WMoCo6 (P-6m2) | LDA | density of states within about 0.2 eV of the Fermi level 0.939 states/eV per atom | spin polarisation near the Fermi level 0.78 % | largest spin moment on one atom 0.254 μB
Ag2Cu3Al8 (#65), (110) face, slab thickness = 20.5 Å | HSE06 | density of states within about 0.2 eV of the Fermi level 0.230 states/eV per atom
NbCo4Al (F-43m), +0.75% uniaxial strain along [001] | SG4 | density of states within about 0.2 eV of the Fermi level 1.229 states/eV per atom | energy relative to the unstrained cell 0.421 meV/atom | uniaxial stress, positive in tension 1.627 GPa
Y3PdAg2 (#164), cell parameters taken from Y3PdZn2 | PBEsol | density of states within about 0.2 eV of the Fermi level 0.661 states/eV per atom
Co4Pd3Ni (#71) | r2SCAN | density of states within about 0.2 eV of the Fermi level 0.694 states/eV per atom | spin polarisation near the Fermi level -70.14 % | largest spin moment on one atom 2.078 μB
CaTiPt2Al (#119) | WC | density of states within about 0.2 eV of the Fermi level 0.896 states/eV per atom
ordered LaAs0.8Sb0.2 (#139), +1.5% biaxial strain in (001), no Poisson relaxation | PBEsol | density of states within about 0.2 eV of the Fermi level 0.097 states/eV per atom | energy relative to the unstrained cell 7.051 meV/atom | mean in-plane stress, positive in tension 2.484 GPa
Mo3Ru3Ga2 (#160) | PBEsol (remark: doubtful: the average over energy may be far from the value at the Fermi level itself, and can even change the other way) | density of states within about 0.2 eV of the Fermi level 0.506 states/eV per atom
Co2AlSi (Fm-3m) | TPSS | density of states within about 0.2 eV of the Fermi level 0.283 states/eV per atom | mean Fermi velocity 6.249 10⁵ m/s | spin polarisation near the Fermi level 62.96 % | largest spin moment on one atom 0.624 μB
W2CoNi2Si4 (#156) | r2SCAN | density of states within about 0.2 eV of the Fermi level 0.289 states/eV per atom